DFT results

Formula & Symmetry & Case & Theory & Relative resistivity variation (assumed scattering rate 1/τ → 0.1/τ) [%] & Paramagnetic PF (DMFT, 600 K) [μW/(cm K²)] & κ_el (DMFT, PM phase, T = 600 K) [W/m-K] \\
\hline
triclinic LiNi₇O₈ & P-1, #2 & double counting: following, bands: r2scan, kelvin: 600 & r2SCAN+DMFT at 600 K & 7 & 10.1 & 2.2 \\